Calculated properties

a learned potential (on structures that it relaxed and DFT didn't) gives Sr2MgHfO5 in Ima2, No. 46 (ion: Cu, by: interstitial, directions: 1) a lowest barrier to long-range interstitial Cu migration from a machine-learned interatomic potential of 0.66 eV.

r2SCAN+U shifted to the HSE06 gap predicts that BiCo3O8 in P21 has a calculated absorption edge offset above Eg of 0.05 eV, a direct optical absorption onset E_onset at 10 μm⁻¹ of 2.73 eV, an α at 589 nm (direct transitions only) of 0.83 per μm and a limiting efficiency of a 0.5-micrometre-thick solar cell based on the direct absorption spectrum of 18.7 %.

r2SCAN gives CuFe2Rh3S8 in R3m an electron effective mass for density of states calculations of 3.8 m0, a Nc at room temperature of 1.8e+20 cm^-3, a gap to the next-higher conduction band in the same spin channel of 0.00 eV, an opposite-spin CB edge relative to the overall CB minimum of 0.05 eV, a hole effective mass mp* of 2.4 m0 and a valence-band density-of-states effective mass of 4.6 m0.

r2SCAN predicts that Ti6MoPd in I4/mmm has a Drude plasma energy ħΩ_p of 2.89 eV, a vF,rms of 2.08 ×10⁵ m/s, a ρ0 × λ of 13.4 ×10⁻¹⁶ Ω m², a lowest free-carrier plasma energy of 2.22 eV, a largest principal plasma frequency of 3.17 eV and a resistivity × MFP along the best axis of 11.3 ×10⁻¹⁶ Ω m².

r2SCAN predicts that MgAu2Al3 in Pmc21, No. 26 has a R at λ = 450 nm of 65 %, a R at λ = 550 nm of 63 %, a R at λ = 633 nm of 64 % and a R at λ = 650 nm of 63 %.

r2SCAN+D3(BJ) predicts that BeMgCd2Te4 in P-42m, No. 111 has a formation enthalpy of -0.60 eV atom⁻¹.

PBEsol predicts that 2H delafossite CuAlO2 (+2.4% uniaxial strain along [11-20], other dimensions held) has a strain energy of 4.425 meV/atom and a uniaxial stress (tension positive) of 6.605 GPa.

r2SCAN+rVV10 predicts that Ag3TaSe3S in R3m, No. 160 has a hole effective mass in the ab plane of 0.85 m0 and a hole eff. mass (c direction) of 0.90 m0.

PBEsol predicts that CsEuTe2 in P63/mmc, No. 194 has an electronic DOS in a window of about ±0.2 eV centered on the Fermi energy of 1.341 states/eV per atom, a spin polarization near the Fermi level of 82.14 % and a largest local spin magnetic moment μ_spin of 6.351 μ_B.

r2SCAN+rVV10 predicts that a film of P-3m1 Sb2Te(0001) on P-62m Pt2Ge(11-21) has a work of separation of 1.30 J/m2, a d_min (film–substrate) of 2.57 Å and a contact potential Vc of -0.816 eV.

r2SCAN+rVV10 gives Cs4Ca3Cl10 in I4/mmm, No. 139 a hole effective mass in the ab plane of 4.2 m0 and a hole eff. mass (c direction) of 15 m0.

r2SCAN gives Li4CeY3S8 in R-3m, No. 166 a magnetic moment per atom of 0.06 μ_B/atom.

PBEsol predicts that the (110) surface of Fe5CoPt4 in Pmmm, No. 47 (8.6 Å film) has a work function Φ of 5.12 eV.

DD-RSH-CAM predicts that vanadium on the Ta site in monoclinic RbTaO3 (site 4i at 0.26 0 0.7) has a (+/0) charge transition level above the VBM of 2.44 eV, a (+/0) charge transition level below the CBM of 4.56 eV, a (0/-) charge transition level above the VBM of 2.84 eV and a (0/-) charge transition level below the CBM of 4.15 eV.

r2SCAN+U predicts that Co2Mn3Sn(PO4)6 in P1 has a V/N of 12.0 Å^3/atom.

r2SCAN gives YNiGaAl3 in Cmcm a ⟨ε2^inter⟩ (800–2500 nm) of 37.

LDA (VWN) predicts that Ta2NbB6 in P6/mmm, No. 191 has an electronic DOS in a window of about ±0.2 eV centered on the Fermi energy of 0.322 states/eV per atom.

PBEsol with spin–orbit coupling predicts that TaFeP in Pnma, No. 62 has a phonon energy at which the cumulative resistivity at 77 K reaches 50% of its total of 16 meV.

r2SCAN+rVV10 predicts that C7H5F2NO in P21 has an unsigned quadrupole coupling constant (QCC) of N of 3.62 MHz and a N NQR frequency ν_NQR (highest line) of 3.17 MHz.

DD-RSH-CAM predicts that SrSnO3 in Imma, No. 74 (+1.5% shear strain between [010] and [100]) has a calculated band gap of 4.92 eV. When unstrained SrSnO3 (perovskite, Pnma) is measured, the optical gap is 4.06 eV.

HSE06 predicts that the (10-11) surface of Ir3Cu2 in R-3m, No. 166 (6.9 Å film) (remark: doubtful: it includes the strain energy of another functional's geometry) has a surface formation energy of 2.48 J/m2.

r2SCAN predicts that the (011) surface of RbTl3(IO3)6 in P-1 has a surface formation energy of 0.31 J/m2.

vdW-DF3-opt2 gives HfGeO4 in I41/a an elastic stiffness constant C33 of 336 GPa, an elastic stiffness constant C44 of 80.6 GPa and an elastic stiffness constant C66 of 102 GPa.

HSE06 with spin–orbit coupling predicts that a Mg0.0625Zn0.9375O/Mg0.375Zn0.625O heterostructure, (0001) orientation, at the in-plane lattice constant of ZnO has a CBO (Mg0.375Zn0.625O relative to Mg0.0625Zn0.9375O) of 0.427 eV, a calculated band gap Eg of Mg0.0625Zn0.9375O of 2.606 eV and a calculated band gap Eg of Mg0.375Zn0.625O of 3.341 eV.